As3Ca (space group P-1, #2)
functional: r2SCAN + spin-orbit coupling
remark: The undoped crystal's own electrons and holes change the coefficient by 10 μV/K or more up to 10¹⁹ per cm³ at 300 K, up to 10²⁰ at 600 K and up to 10²⁰ at 900 K, and the second set's often at heavier doping and lower temperature too. Those values, of which some even have their sign reversed, hang on the overlap, and on giving electrons and holes the same relaxation time. r2SCAN can close a real gap
undoped conductivity over relaxation time (best conducting, 300 K): 3.1 ×10¹⁸ per Ω m s
undoped conductivity over relaxation time (best conducting, 600 K): 6.7 ×10¹⁸ per Ω m s
undoped conductivity over relaxation time (best conducting, 900 K): 11 ×10¹⁸ per Ω m s
undoped conductivity over relaxation time (second, 300 K): 2.2 ×10¹⁸ per Ω m s
undoped conductivity over relaxation time (second, 600 K): 5.2 ×10¹⁸ per Ω m s
undoped conductivity over relaxation time (second, 900 K): 9.2 ×10¹⁸ per Ω m s

Pd2Zn5 (space group P4/mbm, #127)
functional: MACE-MPA-0 (machine-learned potential)
volume: 15.5 Å³ per atom